According to PBEsol, CsLaSSe [R3m] has an average volume per atom of 33 Å3/atom. According to r²SCAN shifted to the HSE06 gap, gallium selenate (Ga2(SeO4)3) [R-3, rhombohedral] has a static index of refraction (electronic only) of 1.74, a high-frequency dielectric constant of 3.01, a n(589 nm) of 1.76, a birefringence Δn at long wavelengths of 0.003, a refractive-index anisotropy at 589 nm of 0.003 and an Abbe's number of 45. At the r2SCAN level, Tl3Sr2BaS3Cl3 [Cm, monoclinic] ((001) plane strained biaxially by +2%, remaining dimensions unchanged) shows a theoretical direct gap Eg,dir of 2.950 eV. According to r2SCAN, ordered Ba0.5Ca0.5AuIn [P-3m1, trigonal] has an abs(CQ) for Ca of 1.11 MHz, a highest pure quadrupole resonance frequency of calcium of 0.237 MHz, an electric field gradient Vzz at In of 16.4 ×10²¹ V/m², an asymmetry parameter η of the In EFG tensor of 0.00, an abs(CQ) for In of 307 MHz and a highest pure quadrupole resonance frequency of indium of 51.2 MHz.